{"formula": "PbB₂₆O₄₀", "sg": "#5", "xc": "HSE06", "cell volume V (134 atoms) [Å³]": 1676}
{"formula": "IrCo₂CuAl₂", "sg": "#115", "xc": "PET-OMat-S (machine-learned potential)", "cell volume V [Å³]": 186.9, "number of atoms in the cell": 12, "volume per atom [Å³]": 15.58}
{"formula": "Zr3TaNi2", "sg": "Fmm2", "xc": "PBEsol", "cell volume V (Z = 4) [Å³]": 406.6, "volume per atom [Å³]": 16.94}
{"formula": "C15 ScAl₂", "xc": "PBEsol", "cell volume V [Å³]": 426.7, "number of formula units Z": 8, "volume per atom [Å³]": 17.78}
{"formula": "In₃GaAl₂Sb₆", "sg": "#6", "xc": "HSE06", "cell volume V (12 atoms) [Å³]": 383.8}
{"formula": "Sr₂TiNbSe₆", "sg": "#123", "xc": "PBE", "cell volume V (Z = 1) [Å³]": 260.6}
{"formula": "YSc₃InN₅", "sg": "#44", "xc": "PBEsol", "cell volume V (Z = 2) [Å³]": 242.5}
{"formula": "W5Pt", "sg": "Cmmm", "xc": "MACE-MPA-0 (machine-learned potential)", "cell volume V (12 atoms) [Å³]": 190.0}
{"formula": "VNbC₂", "sg": "#187", "xc": "r²SCAN", "remark": "doubtful", "cell volume V (Z = 1) [Å³]": 42.00, "volume per atom [Å³]": 10.50}
{"formula": "Y2Si5", "sg": "P1", "xc": "r²SCAN", "cell volume V [Å³]": 1550, "number of formula units Z": 11}
{"formula": "211 MAX phase Ti₂AlC", "xc": "PET-OMAD-S (machine-learned potential)", "cell volume V [Å³]": 108.9, "number of atoms in the cell": 8, "volume per atom [Å³]": 13.61}
{"formula": "aluminium iodate", "sg": "#173", "xc": "r²SCAN", "cell volume V (Z = 2) [Å³]": 369.7, "volume per atom [Å³]": 14.22}
{"formula": "CaMnRhP₂", "sg": "#119", "xc": "r²SCAN", "cell volume V (Z = 2) [Å³]": 155.9}
{"formula": "Tl₂PdHgI₆", "sg": "#12", "xc": "PBEsol", "cell volume V (Z = 2) [Å³]": 739.4}
{"formula": "Ni3In2Au", "sg": "P6/mmm", "xc": "SG4", "cell volume V (Z = 1) [Å³]": 98.08, "volume per atom [Å³]": 16.35}
{"formula": "SrBe₂PAs", "sg": "#107", "xc": "LDA", "cell volume V [Å³]": 167.2, "number of formula units Z": 2}